Zn2MoO4(TeO3) (P21), Al on Zn's site, site 2a at 0.02 0 0.26 by r2SCAN with HSE06 band edges => emission linewidth at 300 K for hole capture by the 0 charge state 0.70 eV
BaZnP2O7 (P-1), interstitial Zn by r2SCAN with HSE06 band edges (remark: further charges may be stable) => emission linewidth at 300 K for hole capture by the 0 charge state 0.74 eV
tetragonal BaSr2AlO4F (I4/mcm), oxygen vacancy (VO) by r2SCAN with HSE06 band edges => emission linewidth at 300 K for hole capture by the 0 charge state 0.63 eV
24R-SiC (R3m), interstitial C by r2SCAN with HSE06 band edges => spectral width of the emission at T = 300 K (e⁻ capture, initial q = +2) 0.52 eV
MgSc2Se4 spinel, substitutional zinc on the scandium site (ZnSc) by r2SCAN with HSE06 band edges (remark: further charges may be stable) => spectral width of the emission at T = 300 K (e⁻ capture, initial q = 0) 0.38 eV
CdSiAsP (I212121), Si vacancy by r2SCAN with HSE06 band edges (remark: further charges may be stable) => emission linewidth at 300 K for hole capture by the -3 charge state 0.28 eV
hexagonal MoTe2 (P-6m2), substitutional iodine on the tellurium site (ITe), Wyckoff site 2h, x = 1/3, y = 2/3, z = 0.08 by r2SCAN+rVV10 with HSE06 band edges => emission linewidth at 300 K for hole capture by the 0 charge state 0.19 eV
theta-Al2O3, substitutional vanadium on the aluminum site, on the 4i (0.34, 0, 0.18) site by hybrid DFT (HSE06) => spectral width of the emission at T = 300 K (e⁻ capture, initial q = +1) 0.81 eV